Simulation summary

C₁₃H₂₂O₂ in P2₁ by r2SCAN+rVV10 => occupation n_2p per C atom 3.0, occupied C 2p band center relative to the valence band maximum -4.15 eV, occupation n_1s per H atom 0.7, occupied H 1s band center relative to the valence band maximum -4.72 eV, occupation n_2p per O atom 4.8, occupied O 2p band center relative to the valence band maximum -3.44 eV
BaLaRh₂In₄ in Amm2 by r2SCAN => occupation n_4d per Rh atom 8.5, occupied Rh 4d band centre relative to E_F -2.23 eV, occupation n_5s per In atom 1.2, occupied In 5s band centre relative to E_F -5.87 eV, occupation n_5p per In atom 2.1, occupied In 5p band centre relative to E_F -2.66 eV
La₂Rh₃GaSi₄ in P4̄m2 by r2SCAN => occupation n_5d per La atom 2.2, occupied La 5d band centre relative to E_F -2.70 eV, occupation n_4f per La atom 0.2, occupied La 4f band centre relative to E_F -1.87 eV, occupation n_4d per Rh atom 8.4, occupied Rh 4d band centre relative to E_F -2.79 eV
KScSn₂Cl₈ in P1̄ by r2SCAN+rVV10 => occupation n_3p per K atom 6.0, occupied K 3p band center relative to the valence band maximum -12.05 eV, occupation n_3d per Sc atom 1.5, occupation n_5s per Sn atom 1.9, occupied Sn 5s band center relative to the valence band maximum -4.22 eV, occupation n_5p per Sn atom 1.3
Sr₂₂Nb₁₀O₄₇ in P1 by r2SCAN => occupation n_4d per Nb atom 2.6, occupied Nb 4d band center relative to the valence band maximum -3.75 eV, occupation n_2p per O atom 5.1, occupied O 2p band center relative to the valence band maximum -2.30 eV
Sr₂YIrO₆ in P2₁/c by r2SCAN => occupation n_4d per Y atom 1.4, occupied Y 4d band centre relative to E_F -4.02 eV, occupation n_5d per Ir atom 6.3, occupied Ir 5d band centre relative to E_F -4.69 eV, occupation n_2p per O atom 5.0, occupied O 2p band centre relative to E_F -3.63 eV
BaZnInBi₂ in C2/m by r2SCAN+rVV10 => occupation n_5p per In atom 2.0, occupation n_6s per Bi atom 1.8, occupied Bi 6s band centre relative to E_F -10.99 eV, occupation n_6p per Bi atom 4.0, occupied Bi 6p band centre relative to E_F -2.56 eV
zinc hexathiohypodiphosphate (Zn₂P₂S₆) in P1̄ by r2SCAN+rVV10 => occupation n_3d per Zn atom 10, occupied Zn 3d band center relative to the valence band maximum -6.37 eV, occupation n_3p per P atom 2.9, occupation n_3p per S atom 4.7, occupied S 3p band center relative to the valence band maximum -2.63 eV
YPdIn₂ in Cmcm by r2SCAN => occupation n_4d per Y atom 2.0, occupied Y 4d band centre relative to E_F -2.20 eV, occupation n_4d per Pd atom 9.3, occupied Pd 4d band centre relative to E_F -3.36 eV, occupation n_5s per In atom 1.1, occupied In 5s band centre relative to E_F -6.03 eV
NbBeBi in Cmcm by r2SCAN+rVV10 => occupation n_4d per Nb atom 4.2, occupied Nb 4d band centre relative to E_F -2.25 eV, occupation n_6s per Bi atom 1.8, occupied Bi 6s band centre relative to E_F -10.66 eV, occupation n_6p per Bi atom 3.1, occupied Bi 6p band centre relative to E_F -2.87 eV
MgIrCuSn in F-43m by r2SCAN => occupation n_5p per Sn atom 3.3, occupied Sn 5p band centre relative to E_F -4.37 eV
Co₂In₂Ga in Immm by r2SCAN => occupation n_4s per Ga atom 1.2, occupied Ga 4s band centre relative to E_F -6.50 eV, occupation n_4p per Ga atom 2.2, occupied Ga 4p band centre relative to E_F -4.21 eV
Yb₄Mn₂Sn₅ in C2/m by r2SCAN => occupation n_5s per Sn atom 1.3, occupied Sn 5s band centre relative to E_F -7.57 eV, occupation n_5p per Sn atom 3.0, occupied Sn 5p band centre relative to E_F -2.45 eV
Ba₅Ge₂Sb in I4/mcm by r2SCAN => occupation n_5s per Sb atom 1.8, occupied Sb 5s band centre relative to E_F -8.93 eV, occupation n_5p per Sb atom 4.9, occupied Sb 5p band centre relative to E_F -2.18 eV
Na₂YPuO₄ in P2/m by r2SCAN+U => occupation n_2p per O atom 5.0, occupied O 2p band center relative to the valence band maximum -4.01 eV
Ca₂Pd₁₂P₇ in P3̄ by r2SCAN => occupation n_4d per Pd atom 9.1, occupied Pd 4d band centre relative to E_F -3.82 eV, occupation n_3p per P atom 3.7, occupied P 3p band centre relative to E_F -4.75 eV
oxovanadium(V) phosphate (VO(PO₄)) in P4/n by r2SCAN+rVV10 => occupation n_3d per V atom 2.9, occupied V 3d band center relative to the valence band maximum -3.57 eV, occupation n_3p per P atom 1.0, occupied P 3p band center relative to the valence band maximum -5.20 eV, occupation n_2p per O atom 4.9, occupied O 2p band center relative to the valence band maximum -2.75 eV
Sc₄Pt₅Ag in P4/mmm by r2SCAN => occupation n_3d per Sc atom 1.8, occupied Sc 3d band centre relative to E_F -3.03 eV, occupation n_5d per Pt atom 9.0, occupied Pt 5d band centre relative to E_F -3.61 eV, occupation n_4d per Ag atom 9.8, occupied Ag 4d band centre relative to E_F -4.94 eV
Y2OBr3 in C2/m by r2SCAN+rVV10 => occupation n_4d per Y atom 1.5, occupied Y 4d band center relative to the valence band maximum -4.30 eV, occupation n_2p per O atom 4.9, occupied O 2p band center relative to the valence band maximum -5.59 eV, occupation n_4p per Br atom 5.4, occupied Br 4p band center relative to the valence band maximum -4.71 eV
C₂₀H₁₄CuO₁₀ in P1̄ by r2SCAN+rVV10 => occupation n_2p per O atom 4.6, occupied O 2p band center relative to the valence band maximum -4.54 eV
Sc₂ZnC in P6₃/mmc by r2SCAN => occupation n_3d per Sc atom 1.8, occupation n_3d per Zn atom 10, occupied Zn 3d band centre relative to E_F -7.26 eV, occupation n_2p per C atom 3.5, occupied C 2p band centre relative to E_F -2.30 eV
ordered LaOI₀.₅Cl₀.₅ in P4mm by r2SCAN => occupation n_5d per La atom 1.2, occupied La 5d band center relative to the valence band maximum -2.40 eV, occupation n_4f per La atom 0.2, occupied La 4f band center relative to the valence band maximum -1.54 eV, occupation n_2p per O atom 4.7, occupied O 2p band center relative to the valence band maximum -1.90 eV
Ag₃ZnGa₃ in P6₃/m by r2SCAN => occupation n_4d per Ag atom 9.8, occupied Ag 4d band centre relative to E_F -5.44 eV, occupation n_3d per Zn atom 10, occupied Zn 3d band centre relative to E_F -7.93 eV, occupation n_4s per Ga atom 1.3, occupied Ga 4s band centre relative to E_F -6.07 eV
Mo₆O₁₁ in P1̄ by r2SCAN+U => occupation n_4d per Mo atom 3.9, occupied Mo 4d band centre relative to E_F -3.93 eV, occupation n_2p per O atom 4.9, occupied O 2p band centre relative to E_F -4.76 eV
C₂₅H₃₄O₃ in P1 by r2SCAN+rVV10 => occupation n_2p per C atom 2.9, occupied C 2p band center relative to the valence band maximum -4.57 eV, occupation n_1s per H atom 0.7, occupied H 1s band center relative to the valence band maximum -5.02 eV, occupation n_2p per O atom 4.3, occupied O 2p band center relative to the valence band maximum -4.57 eV
Ba₃CaPd in Pm3̄m by r2SCAN => occupation n_5p per Ba atom 6.0, occupied Ba 5p band centre relative to E_F -14.36 eV, occupation n_4d per Pd atom 9.7, occupied Pd 4d band centre relative to E_F -2.99 eV
Tb₂Ni₂Zn in Immm by r2SCAN => occupation n_5d per Tb atom 2.4, occupied Tb 5d band centre relative to E_F -2.24 eV, occupation n_3d per Ni atom 8.9, occupied Ni 3d band centre relative to E_F -2.02 eV, occupation n_3d per Zn atom 9.9, occupied Zn 3d band centre relative to E_F -7.33 eV
C9H24CoNP2S in P-1 by r2SCAN+rVV10 => occupation n_2p per N atom 3.7, occupied N 2p band center relative to the valence band maximum -4.81 eV, occupation n_1s per H atom 0.6, occupied H 1s band center relative to the valence band maximum -5.58 eV, occupation n_3d per Co atom 7.7, occupied Co 3d band center relative to the valence band maximum -0.99 eV
NaLi3Si6 in Pnma by r2SCAN => occupation n_3p per Si atom 3.1, occupied Si 3p band center relative to the valence band maximum -3.67 eV
InIrSe₃ in C2 by r2SCAN+rVV10 => occupation n_5s per In atom 1.1, occupied In 5s band center relative to the valence band maximum -5.29 eV, occupation n_5p per In atom 1.5, occupation n_5d per Ir atom 7.7, occupied Ir 5d band center relative to the valence band maximum -2.49 eV, occupation n_4p per Se atom 4.4
La₆PtAu₂N in P2₁/c by r2SCAN => occupation n_5d per Au atom 9.5, occupied Au 5d band centre relative to E_F -4.97 eV, occupation n_2p per N atom 3.9, occupied N 2p band centre relative to E_F -3.07 eV
Ca3Ga4Ge6 in C2/m by r2SCAN => occupation n_4s per Ga atom 1.1, occupied Ga 4s band centre relative to E_F -7.24 eV, occupation n_4p per Ga atom 2.2, occupied Ga 4p band centre relative to E_F -4.07 eV, occupation n_4s per Ge atom 1.3, occupied Ge 4s band centre relative to E_F -9.01 eV